Cu₅GaSi (space group Cmcm, orthorhombic) by r2SCAN → ε2^inter(0.5 eV) 59, ε2^inter(0.75 eV) 53, ε2^inter(1 eV) 37, ε2^inter(1.25 eV) 35, ε2^inter(1.5 eV) 33, ε2^inter(2 eV) 19
Pt₃Zn₂ (space group P4/mmm, tetragonal) by r2SCAN → ε2^inter(3 eV) 11, ε2^inter(5 eV) 6.2
LaPtCuSi₂ (space group I4̄m2, tetragonal) by r2SCAN → ε2^inter(0.5 eV) 30, ε2^inter(0.75 eV) 29, ε2^inter(1 eV) 24, ε2^inter(1.25 eV) 14, ε2^inter(1.5 eV) 14, ε2^inter(2 eV) 12
Pd₂Ag₃ (space group P2₁/m, monoclinic) by r2SCAN → ε2^inter(3 eV) 8.9, ε2^inter(5 eV) 4.3